Calculated properties

According to PBEsol, TaO (R-3m, No. 166) (external pressure of 4 GPa) has a lowest optical phonon at the zone centre (negative if imaginary) of 188.8 cm⁻¹.
At the r2SCAN level, PbBaF<sub>6</sub> (R-3m, No. 166) shows a lowest optical phonon at the zone centre (negative if imaginary) of -63.65 cm⁻¹, a mean electronic relative permittivity of 2.502, a long-wavelength refractive index (mean over directions) of 1.582 and a birefringence (extraordinary less ordinary index) of 0.058.